Computed values

When niningerite (magnesium sulfide) is calculated with LDA, the cell volume V (Z = 4) is 138.0 Å³.
When ordered Si0.5Ge0.5 (Iba2) is calculated with PET-OMat-S (machine-learned potential), the unit cell volume is 319.2 Å³ and the number of atoms in the cell is 16.